First-principles data

MS2 predicts that YRh3Al (Pm-3m) has a N(E) within ~0.2 eV of E_F of 0.861 states/eV per atom.
GGA-PBEsol gives TaV₂ Laves phase (Fd-3m, No. 227) (at 6 GPa) a N(E) within ~0.2 eV of E_F of 1.259 states/eV per atom, an unscreened plasma energy averaged over polarisation directions of 3.578 eV and a direction-averaged resistivity scaling figure of merit (ρ_0λ) of 8.607 10⁻¹⁶ Ω m².
GGA-PBE gives the (110) surface plane of Heusler Ni₂MnSn (4.2 Å film) a N(E) within ~0.2 eV of E_F of 0.745 states/eV per atom, a spin polarisation of the electronic states near the Fermi level of -17.13 % and a maximum local spin moment of 3.816 Bohr magnetons.
r²SCAN gives Ba₂N (R-3m, No. 166) (at 0.5 GPa) a N(E) within ~0.2 eV of E_F of 0.530 states/eV per atom, an average v_F of 3.088 10⁵ m/s, an unscreened plasma energy averaged over polarisation directions of 2.140 eV, a basal-plane Drude plasma energy ħω_p of 2.578 eV, an ω_p ∥ c of 0.666 eV and a direction-averaged resistivity scaling figure of merit (ρ_0λ) of 36.41 10⁻¹⁶ Ω m².
GGA-PBE predicts that TiRuCN (P3m1) has a N(E) within ~0.2 eV of E_F of 0.359 states/eV per atom and an average v_F of 3.950 10⁵ m/s.
r2SCAN+rVV10 gives Ti₄NbN₅ (Immm, No. 71) a N(E) within ~0.2 eV of E_F of 0.416 states/eV per atom.
rev-vdW-DF2 predicts that ScCl (R-3m, No. 166) has a N(E) within ~0.2 eV of E_F of 1.829 states/eV per atom and an average v_F of 0.905 10⁵ m/s.
GGA-PBE gives VTaNbC₃ (I4mm, No. 107) (on the lattice of TiTaNbC3) a N(E) within ~0.2 eV of E_F of 0.442 states/eV per atom.
SCAN predicts that SrPd2Ge2 (I4/mmm) (on the lattice of CaPd2Ge2) has a N(E) within ~0.2 eV of E_F of 0.517 states/eV per atom.
GGA-PBEsol gives D019 Ni3Zr (P63/mmc) a N(E) within ~0.2 eV of E_F of 0.269 states/eV per atom.
SCAN predicts that a (010) film of WMoSi4 (about 8 Å thick ({001} on the underlying tetragonal axes)) (remark: doubtful) has a N(E) within ~0.2 eV of E_F of 0.331 states/eV per atom.
DFT-LDA gives CoFe (R-3m) a N(E) within ~0.2 eV of E_F of 1.508 states/eV per atom, an average v_F of 3.517 10⁵ m/s and a maximum local spin moment of 0.000 Bohr magnetons. Experiment gives Fe0.5Co0.5 (alloy) an ordered moment of 2.9 μB (for Fe, neutron diffraction).